Calculated properties

| crystal | symmetry | system | theory | result |
|---|---|---|---|---|
| BeCl$_6$K$_2$Mn | R32 | - | r2SCAN+U+rVV10 | electron effective mass in the ab plane 2.3 m_e; m$_e$* along c 1.4 m_e |
| GaInO$_4$Zn | P2/m | complex of a N substitutional on O and a Ga-on-Zn antisite (N$_{\mathrm{O}}$–Ga$_{\mathrm{Zn}}$), long-range-ordered alloy | PBE0 | transition level ε(+1/0) measured from the VBM 1.77 eV |